Computed values

MACE-MPA-0 (machine-learned potential) run on defect chalcopyrite CdAl2Te4 [I-4] finished: unit cell volume = 477.4 Å³, number of atoms in the cell = 14
HSE06 hybrid DFT run on cristobalite-type aluminium phosphate [I-4] finished: unit cell volume (12 atoms) = 191.7 Å³, volume per atom = 15.97 Å³
r2SCAN+rVV10 run on AlTiNS2 [Cm] finished: volume of the unit cell (160 atoms) = 2493 Å³
MACE-MPA-0 (machine-learned potential) run on Zr3Ta3Mo2Si4 [Amm2] finished: cell volume (24 atoms) = 400.6 Å³, volume per atom = 16.69 Å³
PET-OMat-S (machine-learned potential) run on PtNi3Al4 [R3] finished: unit cell volume (hexagonal axes) = 312.2 Å³, number of formula units Z = 3
r2SCAN meta-GGA run on PdAuSn [F-43m] finished: cell volume V (Z = 4) = 251.0 Å³
PBE+D3(BJ) run on HfPt3S8 [C2/m] finished: unit-cell volume = 463.8 Å³, number of formula units Z = 2
GGA-PBEsol run on stannite Ag2ZnSiSe4 [I-42m] finished: volume of the conventional unit cell = 376.3 Å³, number of atoms in the cell = 16
PET-OMAD-S (machine-learned potential) run on GaB2NP2 [P3m1] finished: cell volume = 69.94 Å³, number of atoms in the cell = 6
rVV10 run on In2Ga2S3Se [Cm] finished: unit cell volume = 411.7 Å³, number of formula units Z = 2, volume per atom = 25.73 Å³
AM05 run on SnSiSe3 [R-3] finished: unit-cell volume (hexagonal axes, 30 atoms) = 740.2 Å³, volume per atom = 24.67 Å³
r2SCAN meta-GGA run on Nb4W5Ta [P4/mmm] finished: cell volume V = 168.2 Å³, number of atoms in the cell = 10
r2SCAN meta-GGA run on silver thiogallate (AgGaS2) [Amm2] finished: conventional cell volume (8 atoms) = 157.2 Å³, volume per atom = 19.65 Å³
r2SCAN meta-GGA run on K2ScF5 [P4/mmm] finished: cell volume V (Z = 1) = 148.8 Å³
r2SCAN+rVV10 run on La4PS3 [Pm-3m] finished: conventional cell volume = 206.6 Å³, number of formula units Z = 1, volume per atom = 25.82 Å³
r2SCAN+rVV10 run on BaGe2Te5 [R32] finished: cell volume (hexagonal axes) = 3572 Å³, number of atoms in the cell = 96